monoclinic ordered AgGaSe1.5S0.5 [C2], Se vacancy defect (v_Se), 4c lattice site at (0.24, 0.24, 0.27) in reduced coordinates by r2SCAN with HSE06 band edges -> no-phonon line energy for hole trapping by the defect in charge state -1 1.30 eV, lattice relaxation energy for hole capture by the -1 charge state 0.23 eV, ⟨ħω⟩ (h⁺ capture, initial q = -1) 22 meV, lower-bound Huang-Rhys factor for capture of a hole by the defect with charge -1 10.6, ΔEb (classical, nonradiative hole capture, q = -1) 1.23 eV, emission peak energy for radiative hole capture in charge state -1 1.07 eV
cubic SiN2 [Pa-3], C substituting for N (C_N) by r2SCAN with HSE06 band edges -> zero-phonon transition energy for electron capture by the q = 0 defect 5.42 eV, structural relaxation energy after a defect of charge 0 captures an electron 0.67 eV, average phonon energy for electron capture in charge state 0 100 meV, lower bound on the HR factor for electron capture at charge 0 6.7, peak emission energy Eem for electron capture at charge 0 (if radiative) 4.75 eV
orthorhombic ordered Mg0.5Zn0.5Se [Pmn21], Se on the Zn site (Se_Zn) by r2SCAN+rVV10 with HSE06 band edges -> no-phonon line energy for hole trapping by the defect in charge state -1 2.04 eV, lattice relaxation energy for hole capture by the -1 charge state 0.90 eV, ⟨ħω⟩ (h⁺ capture, initial q = -1) 17 meV, lower-bound Huang-Rhys factor for capture of a hole by the defect with charge -1 52.3, ΔEb (classical, nonradiative hole capture, q = -1) 0.36 eV, emission peak energy for radiative hole capture in charge state -1 1.14 eV
tetragonal ordered CuIn0.5Al0.5Te2 [I-42m], Sn substituting for In (Sn_In) by r2SCAN+rVV10 with HSE06 band edges -> no-phonon line energy for hole trapping by the defect in charge state 0 0.65 eV, lattice relaxation energy for hole capture by the 0 charge state 0.15 eV, ⟨ħω⟩ (h⁺ capture, initial q = 0) 21 meV, lower-bound Huang-Rhys factor for capture of a hole by the defect with charge 0 7.4, ΔEb (classical, nonradiative hole capture, q = 0) 0.40 eV, emission peak energy for radiative hole capture in charge state 0 0.50 eV
monoclinic Ti4Ag2O9 [C2/m], Ag on the Ti site (Ag_Ti), 4i Wyckoff site with reduced coordinates (0.3, 0, 0.61) by r2SCAN with HSE06 band edges (remark: further charges may be stable) -> zero-phonon transition energy for electron capture by the q = -2 defect 2.05 eV, structural relaxation energy after a defect of charge -2 captures an electron 0.68 eV, average phonon energy for electron capture in charge state -2 64 meV, lower bound on the HR factor for electron capture at charge -2 10.6, classical activation energy for non-radiative electron capture by a centre of charge -2 0.70 eV, peak emission energy Eem for electron capture at charge -2 (if radiative) 1.37 eV
monoclinic SiSe2 [P21/c], Si vacancy defect (v_Si), Wyckoff position 4e at (0.36, 0.2, 0.36) by r2SCAN+rVV10 with HSE06 band edges (remark: further charges may be stable) -> zero-phonon transition energy for electron capture by the q = 0 defect 1.64 eV, structural relaxation energy after a defect of charge 0 captures an electron 1.12 eV, average phonon energy for electron capture in charge state 0 24 meV, classical activation energy for non-radiative electron capture by a centre of charge 0 0.06 eV
BaAg2MgV2O8 [P-3], F on O's site, site 2d at 1/3 2/3 0.98 by r2SCAN with HSE06 band edges (remark: further charges may be stable) -> no-phonon line energy for hole trapping by the defect in charge state 0 2.82 eV, lattice relaxation energy for hole capture by the 0 charge state 1.05 eV, ⟨ħω⟩ (h⁺ capture, initial q = 0) 65 meV, lower-bound Huang-Rhys factor for capture of a hole by the defect with charge 0 16.1, emission peak energy for radiative hole capture in charge state 0 1.76 eV
CsBa2Ta3O10 [P4/mmm], N on O's site, site 2e at 0 0.5 0.5 by r2SCAN with HSE06 band edges (remark: further charges may be stable) -> zero-phonon transition energy for electron capture by the q = 0 defect 1.89 eV, average phonon energy for electron capture in charge state 0 56 meV, classical activation energy for non-radiative electron capture by a centre of charge 0 0.12 eV
tetragonal In3AgP2Se2 [P-4m2], Se vacancy defect (v_Se) by r2SCAN+rVV10 with HSE06 band edges (remark: further charges may be stable) -> zero-phonon transition energy for electron capture by the q = +2 defect 0.52 eV, structural relaxation energy after a defect of charge +2 captures an electron 0.64 eV, average phonon energy for electron capture in charge state +2 10 meV, lower bound on the HR factor for electron capture at charge +2 64.1, classical activation energy for non-radiative electron capture by a centre of charge +2 0.01 eV
La2Zr2O7 [Fd-3m], O vacancy, site 48f at 0.42 0.12 0.12 by r2SCAN with HSE06 band edges (remark: further charges may be stable) -> no-phonon line energy for hole trapping by the defect in charge state +1 3.69 eV, ⟨ħω⟩ (h⁺ capture, initial q = +1) 53 meV, emission peak energy for radiative hole capture in charge state +1 2.66 eV
cubic K3OI [Pm-3m], I self-interstitial (I_i) by r2SCAN+rVV10 with HSE06 band edges -> zero-phonon transition energy for electron capture by the q = 0 defect 1.53 eV, structural relaxation energy after a defect of charge 0 captures an electron 0.54 eV, average phonon energy for electron capture in charge state 0 26 meV, lower bound on the HR factor for electron capture at charge 0 20.6, classical activation energy for non-radiative electron capture by a centre of charge 0 0.45 eV, peak emission energy Eem for electron capture at charge 0 (if radiative) 0.98 eV
bismuthinite (Bi2S3), Zr substituting for Bi (Zr_Bi), 4c lattice site at (0.01, 0.25, 0.17) in reduced coordinates by r2SCAN+rVV10 with HSE06 band edges (remark: further charges may be stable) -> zero-phonon transition energy for electron capture by the q = +2 defect 1.66 eV, structural relaxation energy after a defect of charge +2 captures an electron 0.24 eV, average phonon energy for electron capture in charge state +2 22 meV, lower bound on the HR factor for electron capture at charge +2 10.7, classical activation energy for non-radiative electron capture by a centre of charge +2 2.09 eV, peak emission energy Eem for electron capture at charge +2 (if radiative) 1.42 eV
monoclinic BiLaBa2O6 [C2/m], N substituting for O (N_O), 8j site at (0.04, 0.26, 0.31) by r2SCAN with HSE06 band edges -> no-phonon line energy for hole trapping by the defect in charge state -1 2.05 eV, lattice relaxation energy for hole capture by the -1 charge state 0.89 eV, ⟨ħω⟩ (h⁺ capture, initial q = -1) 41 meV, lower-bound Huang-Rhys factor for capture of a hole by the defect with charge -1 21.8, ΔEb (classical, nonradiative hole capture, q = -1) 0.37 eV, emission peak energy for radiative hole capture in charge state -1 1.16 eV
Rb3Pr3P4S16 [P-1], Zr on Pr's site, site 2i at 0.27 0.98 0.53 by r2SCAN+rVV10 with HSE06 band edges -> no-phonon line energy for hole trapping by the defect in charge state 0 2.09 eV, lattice relaxation energy for hole capture by the 0 charge state 0.31 eV, ⟨ħω⟩ (h⁺ capture, initial q = 0) 39 meV, ΔEb (classical, nonradiative hole capture, q = 0) 2.53 eV, emission peak energy for radiative hole capture in charge state 0 1.78 eV, full width at half maximum of the emission band at room temperature for hole capture at charge 0 0.32 eV
monoclinic YScO4 [Cm], F substituting for O (F_O), Wyckoff position 2a (0.59, 0, 0.76) by r2SCAN with HSE06 band edges -> zero-phonon transition energy for electron capture by the q = 0 defect 3.47 eV, structural relaxation energy after a defect of charge 0 captures an electron 1.42 eV, average phonon energy for electron capture in charge state 0 57 meV, lower bound on the HR factor for electron capture at charge 0 24.8, classical activation energy for non-radiative electron capture by a centre of charge 0 0.74 eV, peak emission energy Eem for electron capture at charge 0 (if radiative) 2.05 eV
Ba5Si2N6 [P212121], Al on Si's site, site 4a at 0.19 0.38 0.15 by r2SCAN with HSE06 band edges -> zero-phonon transition energy for electron capture by the q = 0 defect 1.78 eV, structural relaxation energy after a defect of charge 0 captures an electron 0.40 eV, average phonon energy for electron capture in charge state 0 51 meV, lower bound on the HR factor for electron capture at charge 0 7.7, classical activation energy for non-radiative electron capture by a centre of charge 0 1.20 eV, peak emission energy Eem for electron capture at charge 0 (if radiative) 1.38 eV
Ca5MgTe6 [C2/m], Te vacancy, site 4i at 0.26 0 0.74 by r2SCAN+rVV10 with HSE06 band edges (remark: further charges may be stable) -> no-phonon line energy for hole trapping by the defect in charge state +1 1.26 eV, lattice relaxation energy for hole capture by the +1 charge state 0.63 eV, ⟨ħω⟩ (h⁺ capture, initial q = +1) 20 meV, lower-bound Huang-Rhys factor for capture of a hole by the defect with charge +1 31.4, ΔEb (classical, nonradiative hole capture, q = +1) 0.16 eV, emission peak energy for radiative hole capture in charge state +1 0.63 eV
PbSb2O6-type CaSb2O6 [P-31m], interstitial O by r2SCAN with HSE06 band edges -> zero-phonon transition energy for electron capture by the q = +1 defect 3.13 eV, structural relaxation energy after a defect of charge +1 captures an electron 1.42 eV, average phonon energy for electron capture in charge state +1 88 meV, lower bound on the HR factor for electron capture at charge +1 16.0, peak emission energy Eem for electron capture at charge +1 (if radiative) 1.71 eV
kyanite (Al2SiO5) [P-1], O vacancy, site 2i at 0.44 0.72 0.94 by DD-RSH-CAM (remark: further charges may be stable) -> zero-phonon transition energy for electron capture by the q = +1 defect 5.06 eV, structural relaxation energy after a defect of charge +1 captures an electron 1.92 eV, average phonon energy for electron capture in charge state +1 79 meV, lower bound on the HR factor for electron capture at charge +1 24.2, classical activation energy for non-radiative electron capture by a centre of charge +1 1.29 eV, peak emission energy Eem for electron capture at charge +1 (if radiative) 3.14 eV
monoclinic PbNaB5O9 [P21/c], F substituting for O (F_O), Wyckoff position 4e at (0.33, 0.65, 0.07) by r2SCAN with HSE06 band edges (remark: further charges may be stable) -> no-phonon line energy for hole trapping by the defect in charge state 0 4.42 eV, lattice relaxation energy for hole capture by the 0 charge state 0.96 eV, ⟨ħω⟩ (h⁺ capture, initial q = 0) 79 meV, ΔEb (classical, nonradiative hole capture, q = 0) 3.09 eV, emission peak energy for radiative hole capture in charge state 0 3.45 eV, full width at half maximum of the emission band at room temperature for hole capture at charge 0 0.68 eV
low-temperature GeS2 [Fdd2], Cl substituting for S (Cl_S), Wyck. 16b, frac. coords. 0.09 0.27 0.41 by r2SCAN+rVV10 with HSE06 band edges -> no-phonon line energy for hole trapping by the defect in charge state 0 1.86 eV, lattice relaxation energy for hole capture by the 0 charge state 0.99 eV, ⟨ħω⟩ (h⁺ capture, initial q = 0) 20 meV, lower-bound Huang-Rhys factor for capture of a hole by the defect with charge 0 50.3, ΔEb (classical, nonradiative hole capture, q = 0) 0.19 eV, emission peak energy for radiative hole capture in charge state 0 0.87 eV
orthorhombic Cd3SeS2 [Fdd2], Li substituting for Cd (Li_Cd), Wyck. 16b, frac. coords. 0.01 0.42 0.51 by r2SCAN+rVV10 with HSE06 band edges (remark: further charges may be stable) -> zero-phonon transition energy for electron capture by the q = 0 defect 1.62 eV, structural relaxation energy after a defect of charge 0 captures an electron 0.57 eV, average phonon energy for electron capture in charge state 0 21 meV, lower bound on the HR factor for electron capture at charge 0 27.5, classical activation energy for non-radiative electron capture by a centre of charge 0 0.48 eV, peak emission energy Eem for electron capture at charge 0 (if radiative) 1.05 eV
monoclinic Mo2Zn3O9 [P21/m], O self-interstitial (O_i) by r2SCAN with HSE06 band edges -> no-phonon line energy for hole trapping by the defect in charge state -2 2.25 eV, ΔEb (classical, nonradiative hole capture, q = -2) 0.28 eV, emission peak energy for radiative hole capture in charge state -2 1.13 eV
zircon-type ScVO4 [I41/amd], Si on V's site by DFT-HSE06 (remark: further charges may be stable) -> zero-phonon transition energy for electron capture by the q = 0 defect 3.54 eV, structural relaxation energy after a defect of charge 0 captures an electron 1.25 eV, average phonon energy for electron capture in charge state 0 66 meV, lower bound on the HR factor for electron capture at charge 0 19.1, classical activation energy for non-radiative electron capture by a centre of charge 0 1.04 eV, peak emission energy Eem for electron capture at charge 0 (if radiative) 2.29 eV
tetragonal BeAg2GeS4 [I-4], Fe substituting for Ge (Fe_Ge) by r2SCAN with HSE06 band edges (remark: further charges may be stable) -> zero-phonon transition energy for electron capture by the q = 0 defect 1.78 eV, structural relaxation energy after a defect of charge 0 captures an electron 0.13 eV, peak emission energy Eem for electron capture at charge 0 (if radiative) 1.65 eV, luminescence band width at room temperature for capture of an electron by the defect with charge 0 0.19 eV
orthorhombic C19H20O [Cmc21], F substituting for O (F_O) by r2SCAN+rVV10 with HSE06 band edges -> zero-phonon transition energy for electron capture by the q = +1 defect 3.50 eV, structural relaxation energy after a defect of charge +1 captures an electron 0.43 eV, average phonon energy for electron capture in charge state +1 83 meV, peak emission energy Eem for electron capture at charge +1 (if radiative) 3.07 eV, luminescence band width at room temperature for capture of an electron by the defect with charge +1 0.46 eV
orthorhombic ordered Hg0.5Zn0.5S [Pmn21], Ni substituting for Zn (Ni_Zn) by r2SCAN with HSE06 band edges (remark: further charges may be stable) -> zero-phonon transition energy for electron capture by the q = +1 defect 1.31 eV, structural relaxation energy after a defect of charge +1 captures an electron 0.26 eV, average phonon energy for electron capture in charge state +1 27 meV, lower bound on the HR factor for electron capture at charge +1 9.3, classical activation energy for non-radiative electron capture by a centre of charge +1 1.09 eV, peak emission energy Eem for electron capture at charge +1 (if radiative) 1.06 eV
monoclinic Nb2Ca4O9 [P21/c], Sm substituting for Ca (Sm_Ca), Wyckoff position 4e at (0.29, 0.5, 0.77) by r2SCAN with HSE06 band edges (remark: further charges may be stable) -> no-phonon line energy for hole trapping by the defect in charge state 0 4.35 eV, lattice relaxation energy for hole capture by the 0 charge state 0.86 eV, ⟨ħω⟩ (h⁺ capture, initial q = 0) 80 meV, lower-bound Huang-Rhys factor for capture of a hole by the defect with charge 0 10.7, ΔEb (classical, nonradiative hole capture, q = 0) 3.57 eV, emission peak energy for radiative hole capture in charge state 0 3.49 eV
Cu2Al2TeS3 [C2], interstitial H by r2SCAN with HSE06 band edges -> no-phonon line energy for hole trapping by the defect in charge state -1 1.21 eV, lattice relaxation energy for hole capture by the -1 charge state 0.34 eV, ΔEb (classical, nonradiative hole capture, q = -1) 0.57 eV, emission peak energy for radiative hole capture in charge state -1 0.87 eV
2H-WSe2, Ni interstitial (Ni_i) by DFT-HSE06 (remark: further charges may be stable) -> zero-phonon transition energy for electron capture by the q = +1 defect 0.96 eV, structural relaxation energy after a defect of charge +1 captures an electron 0.16 eV, average phonon energy for electron capture in charge state +1 25 meV, peak emission energy Eem for electron capture at charge +1 (if radiative) 0.80 eV
monoclinic Pb2NbO8Se2Cl [P21], O vacancy defect (v_O), Wyckoff position 2a (0.33, 0.51, 0.76) by r2SCAN with HSE06 band edges (remark: further charges may be stable) -> no-phonon line energy for hole trapping by the defect in charge state 0 2.15 eV, lattice relaxation energy for hole capture by the 0 charge state 0.98 eV, ⟨ħω⟩ (h⁺ capture, initial q = 0) 55 meV, ΔEb (classical, nonradiative hole capture, q = 0) 0.35 eV, emission peak energy for radiative hole capture in charge state 0 1.17 eV, full width at half maximum of the emission band at room temperature for hole capture at charge 0 0.62 eV
α-AlAsO4, Mo substituting for As (Mo_As) by r2SCAN with HSE06 band edges -> no-phonon line energy for hole trapping by the defect in charge state 0 4.33 eV, lattice relaxation energy for hole capture by the 0 charge state 1.38 eV, ⟨ħω⟩ (h⁺ capture, initial q = 0) 89 meV, lower-bound Huang-Rhys factor for capture of a hole by the defect with charge 0 15.5, ΔEb (classical, nonradiative hole capture, q = 0) 1.57 eV, emission peak energy for radiative hole capture in charge state 0 2.95 eV